Computed values

- trigonal HfCu2P2 (hafnium copper phosphide) (No. 164), (0001) surface plane, Cu-terminated, with P beneath: DFT (r2SCAN) WF 4.40 eV
- Ag2CdGeSe3Te (Cm), -0.8% biaxial strain in the (010) plane: DFT (r2SCAN) total energy per atom referenced to zero strain 0.812 meV/atom, mean in-plane stress σ∥ (positive = tensile) -0.586 GPa
- orthorhombic SrY2O4 (strontium yttrium oxide) (No. 63), mobile holes (h⁺): HSE06 + spin-orbit coupling Seebeck coefficient at 600 K and a carrier concentration of 1e+18 cm⁻³ 785 μV/K, Seebeck coefficient at 600 K and a carrier concentration of 1e+19 cm⁻³ 587 μV/K, Seebeck coefficient at 600 K and a carrier concentration of 1e+20 cm⁻³ 390 μV/K, Seebeck coefficient at 600 K and a carrier concentration of 1e+21 cm⁻³ 199 μV/K
- hexagonal Hf-Mn-Ni compound HfMnNi6 (No. 194): DFT (r2SCAN) N(EF) including spin-orbit coupling 0.68 per eV per atom, cohesive energy with SOC 4.88 eV per atom
- alpha-SrHfSe3: r²SCAN+rVV10 E_form -1.88 eV per atom
- monoclinic Sr3Ge2P4 (No. 14): AMSET without the carriers' screening of phonons (r²SCAN's bands fitted to HSE06's, with spin-orbit coupling) AMSET hole drift mobility at T = 600 K 12 cm²/(V s), AMSET power factor S²σ at optimal hole doping at 600 K 3.9 μW/(cm K²), p-type Seebeck coefficient S (10¹⁹ cm⁻³, 600 K, AMSET) 348 μV/K, ZT_max (p-type, T = 600 K, κph assumed) 0.21, hole drift mobility along the second-best axis at T = 600 K from AMSET 11 cm²/(V s), intrinsic hole–polar-phonon scattering rate at 600 K 156.3 per ps
- trigonal BaIrV2O8 (barium iridium vanadium oxide) (No. 147): DFT (r2SCAN) hole effective mass mh* in the (001) plane 3.3 m_0
- rhombohedral In2Mo6Se7 (indium molybdenum selenide) (No. 146): DFT (r2SCAN) E_form -0.51 eV per atom
- triclinic Ta9Te8 (tantalum telluride) (No. 1): DFT (r2SCAN) N(EF) including spin-orbit coupling 0.40 per eV per atom
- hexagonal ZrOsAs (zirconium osmium arsenide) (No. 189), (11-21) surface plane, terminated by 2 As, with 2 Zr beneath: DFT (r2SCAN) WF 4.67 eV
- tetragonal (NH4)2CuCl4·2H2O (No. 136): r²SCAN+rVV10 net spin moment 0.05 μB/atom
- rhombohedral Ca2CoWO6 (calcium cobalt tungsten oxide) (No. 146): r²SCAN+U shear modulus 59.3 GPa, Young's modulus 155 GPa, Poisson's ratio 0.31, mass per unit volume 5.88 g/cm³, bulk modulus 125 GPa, universal anisotropy factor AU 0.36
- monoclinic BaBOF3 (No. 14): DFT (r2SCAN) Fröhlich coupling constant α for electrons 4.16, Eb (electron polaron) 193 meV, electron polaron effective mass 1.5 m_0, average ħω_LO 44 meV
- YAlSe3 (Cm): hybrid DFT (HSE06) computed minimum direct band gap 2.23 eV, computed band gap with SOC 2.12 eV
- monoclinic K2WO4 (potassium tungsten oxide) (No. 12): derived from the RPA on the volume (on r²SCAN's orbitals) theoretical density from the RPA equilibrium volume 4.28 g/cm³; vs measured: density 4.208 g/cm³ (monoclinic)
- tetragonal Ti-Fe-Ga compound Ti3Fe2Ga (No. 123): DFT (r2SCAN) ε″ (interband, 3 eV) 19, ε″ (interband, 5 eV) 9.6
- tetragonal MgZrTi2N (magnesium zirconium titanium nitride) (No. 123): DFT (r2SCAN) optical reflectivity R at 450 nm 48 %, optical reflectivity R at 550 nm 52 %, optical reflectivity R at 633 nm 51 %, optical reflectivity R at 650 nm 52 %
- ZnTe (zinc telluride), +0.75% shear, axes [110] and [001]: DFT (r2SCAN) mean nearest-neighbour distance 2.644 Å, d_min(Te–first shell) 2.644 Å, largest Te–ligand distance in the first coordination shell 2.650 Å
- tetragonal ordered AlP0.2Sb0.8 (No. 82): optB88-vdW (remark: doubtful) electron band mass 0.35 m_0
- tetragonal Mg-Ti-Au compound MgTiAu4 (No. 123): DFT (r2SCAN) d(log moment)/d(log volume) 4.28, bulk modulus 129 GPa
- cubic La6Al2O (lanthanum aluminum oxide) (No. 225): DFT (r2SCAN) distance between the nearest lanthanum and oxygen atoms 2.51 Å, distance between the nearest lanthanum and aluminum atoms 3.57 Å
- tetragonal ordered Hf0.5Zr0.5ZnGa2 (No. 139), +1% (110) biaxial strain, out-of-plane dimension fixed: PET-OMat-S (machine-learned potential) total energy per atom referenced to zero strain 2.532 meV/atom, mean in-plane stress σ∥ (positive = tensile) 2.236 GPa
- CuNiPtS4 (Imma): r²SCAN + spin-orbit coupling total spin magnetisation (μ₀M_spin) 0.10 T
- orthorhombic Sr-In-Ga compound SrInGa3 (No. 63): DFT (r2SCAN) N_4d(EF) of Sr in states/(eV·Sr atom) 0.40, N_5s(EF) of In in states/(eV·In atom) 0.067, N_5p(EF) of In in states/(eV·In atom) 0.20, N_4s(EF) of Ga in states/(eV·Ga atom) 0.021, N_4p(EF) of Ga in states/(eV·Ga atom) 0.22